First-principles data

Calculations on Zr4RuSi4 (space group C2/m) with AM05 yield a D(E) averaged from about 0.2 eV below to about 0.2 eV above EF of 0.477 states/eV per atom.
Calculations on NbCoCu4 (space group F-43m) (at the lattice parameters of NbIrCu4) with MS1 yield a D(E) averaged from about 0.2 eV below to about 0.2 eV above EF of 0.626 states/eV per atom, a spin polarization ratio near the Fermi energy of 2.18 % and a largest atomic spin magnetic moment of 1.738 Bohr magnetons.
With DFT-r2SCAN, we obtain for Co2NiGe3 (space group C2/m) (remark: doubtful: it relaxed to a cell whose proportions differ from the given one's by over 8%) a D(E) averaged from about 0.2 eV below to about 0.2 eV above EF of 0.472 states/eV per atom, a G_Hill of 50.82 GPa, an isotropic Young's modulus in the Voigt–Reuss–Hill (VRH) scheme of 132.3 GPa, a νH of 0.301, a polycrystalline P-wave velocity of 4.629 km/s and a shear sound speed (polycrystalline) of 2.468 km/s.
Calculations on Ta3NbAl4 (space group Pm) with DFT-r2SCAN yield a D(E) averaged from about 0.2 eV below to about 0.2 eV above EF of 0.469 states/eV per atom.
With DFT-HSE06, we obtain for ζ′-Au5Sn (under biaxial strain of +1.5% in the (0001) plane) (remark: doubtful: the k-mesh, or the interpolation on it, may be too coarse) a D(E) averaged from about 0.2 eV below to about 0.2 eV above EF of 0.250 states/eV per atom and a strain-induced change in total energy of 3.649 meV per atom.
Calculations on Rh3Ga2Al2 (space group R-3m) with DFT-r2SCAN yield a D(E) averaged from about 0.2 eV below to about 0.2 eV above EF of 0.458 states/eV per atom.
Calculations on a (010) slab of La6AgIn5 (~8 Å thick ({110} of the parent cubic lattice), outermost In replaced by Al) with DFT-PBEsol yield a D(E) averaged from about 0.2 eV below to about 0.2 eV above EF of 1.191 states/eV per atom.
Calculations on LaPd4Au (space group Cmmm) with LDA (VWN) yield a D(E) averaged from about 0.2 eV below to about 0.2 eV above EF of 0.561 states/eV per atom.
Calculations on an Y2IrSi(010) slab (space group Amm2) (10.3 Å thick film) with DFT-HSE06 yield a D(E) averaged from about 0.2 eV below to about 0.2 eV above EF of 0.551 states/eV per atom.
Calculations on LuV2 (space group P6/mmm) (at the lattice parameters of UV2) with DFT-PBEsol (remark: doubtful) yield a D(E) averaged from about 0.2 eV below to about 0.2 eV above EF of 1.828 states/eV per atom.
With DFT-HSE06, we obtain for the (001) surface of Ta2Ru (space group I4/mmm) (9.7 Å film) a D(E) averaged from about 0.2 eV below to about 0.2 eV above EF of 1.122 states/eV per atom.
With LDA+SOC, we obtain for Co3Al2Si (space group P4/mmm) a D(E) averaged from about 0.2 eV below to about 0.2 eV above EF of 0.661 states/eV per atom, a largest atomic spin magnetic moment of 0.370 Bohr magnetons and a maximum absolute m_orb over all atomic sites of 0.011 Bohr magnetons.